According to r2SCAN+rVV10 shifted to the HSE06 gap, BaCeAg2Br8 in P-1 has a calculated optical absorption onset relative to E_g of 0.14 eV, a direct absorption onset at α = 10 μm⁻¹ of 1.84 eV, a coefficient of direct absorption for 589 nm light of 6.0 per μm and a limiting efficiency of a 0.5-micrometre-thick solar cell based on the direct absorption spectrum of 28.6 %.
According to MS2, Al1 O3 Sm1 in Pnma, no. 62 has a rigidity modulus μ of the isotropic aggregate of 122 GPa, an isotropic modulus of elasticity E of 304 GPa, a Poisson's ratio (polycrystalline average) of 0.245, a C11 of 315 GPa, a C12 of 108 GPa and a C13 of 118 GPa. Experimentally, Al1 O3 Sm1 (Pnma) has a shear modulus of 123 GPa (perovskite, isotropic aggregate).
According to r2SCAN+rVV10, Se2 Te1 in Cmmm, no. 65 has a principal component of the electric field gradient at the tellurium site of -114 ×10²¹ V/m², an EFG asymmetry parameter η at the Te site of 0.03, a principal component of the electric field gradient at the selenium site of 33.3 ×10²¹ V/m² and an EFG asymmetry parameter η at the Se site of 0.20.
According to r2SCAN meta-GGA, Au1 Ca1 Ge1 Pd1 in P4/nmm, no. 129 has a Pd quadrupolar coupling magnitude of 18.1 MHz, a highest-frequency Pd NQR line of 5.42 MHz, a principal component of the electric field gradient at the germanium site of 2.64 ×10²¹ V/m², an EFG asymmetry parameter η at the Ge site of 0.00, a Ge quadrupolar coupling magnitude of 12.5 MHz and a highest-frequency Ge NQR line of 2.08 MHz.
According to r2SCAN+rVV10, 237Np Mössbauer spectroscopy of La1 Na4 Np3 Se8 in R-3m, no. 166 has an isomeric shift of Np referred to NpAl2 of 23 mm/s.
At the r2SCAN meta-GGA level, Ag2 F8 Ru1 in C2/m, no. 12 shows an Ag 4d PDOS per atom integrated over occupied states of 9.6, a DOS-weighted average of E − E_F over occupied Ag 4d states of -2.00 eV, a Ru 4d PDOS per atom integrated over occupied states of 5.2, a DOS-weighted average of E − E_F over occupied Ru 4d states of -5.49 eV, a F 2p PDOS per atom integrated over occupied states of 5.5 and a DOS-weighted average of E − E_F over occupied F 2p states of -4.34 eV.
According to r2SCAN+rVV10, amorphous Hf73Al27 oxynitride with 17% N (remark: a learned potential made the glass; this method failed its lab check; its conductivities tend to be low) has an AF thermal conductivity at 600 K of 1.02 W/(m K).
At the r2SCAN meta-GGA level, Eu1 O6 Sn1 Te1 in P312, no. 149 shows a d_NN(Te–O) of 1.96 Å, a d_NN(Sn–O) of 2.07 Å and a d_NN(Eu–O) of 2.50 Å.